Within r2SCAN+U, AlMnMg$_{30}$O$_{32}$ (P4/mmm) is found to have a Mn atomic magnetic moment μ(Mn) of 3.39 μB.
Within DFT (r2SCAN), RhNa$_{3}$F$_{7}$ (Cm) is found to have a Rh atomic magnetic moment μ(Rh) of 0.56 μB.
Within DFT (r2SCAN), Cr3Ga (P4/mmm) is found to have a Ga atomic magnetic moment μ(Ga) of -0.06 μB.
Within r2SCAN+rVV10, CeGdSe3 (Pnma) is found to have a Ce atomic magnetic moment μ(Ce) of 0.99 μB.
Sr12Ga6Sn (Im-3) was studied in DFT (r2SCAN), where its Sr atomic magnetic moment μ(Sr) equals 0.06 μB and its Ga atomic magnetic moment μ(Ga) equals 0.06 μB.
Within r2SCAN+U+rVV10, CuCs$_{2}$Br$_{2}$Cl$_{2}$ (Cmce) is found to have a Cu atomic magnetic moment μ(Cu) of 0.54 μB, a Br atomic magnetic moment μ(Br) of 0.09 μB and a Cl atomic magnetic moment μ(Cl) of 0.08 μB.
Within r2SCAN+U, CoRhNbO6 (P42nm) is found to have a Co atomic magnetic moment μ(Co) of 0.05 μB and a Rh atomic magnetic moment μ(Rh) of 0.43 μB.
Within DFT (r2SCAN), RhFeV$_{6}$ (Cmmm) is found to have a Fe atomic magnetic moment μ(Fe) of 1.87 μB and a Rh atomic magnetic moment μ(Rh) of 0.21 μB.